Crystal  Symmetry  Theory  Result
La4Sc3InO12  P-1  MACE-MPA-0 (machine-learned potential)  volume of the unit cell (20 atoms) 275.0 Å³; volume per atom 13.75 Å³
PtPdTe4  C2/m  PET-MAD-S 1.6 (machine-learned potential)  volume of the unit cell 310.0 Å³; number of formula units Z 2; volume per atom 25.84 Å³